Computed values

| crystal | space group | case | theory | remark | result |
|---|---|---|---|---|---|
| Sc3WRe5 intermetallic | No. 193 | - | r2SCAN | - | density 13.29 g/cm^3; energy relative to competing phases -1 meV per atom; crystal binding energy relative to isolated atoms 6.74 eV/atom; DOS at the Fermi level 0.51 per eV per atom |
| Fe5Co2Ni intermetallic | No. 139 | +2% biaxial strain parallel to (001) | r2SCAN | doubtful | energy relative to the unstrained structure 7.220 meV per atom |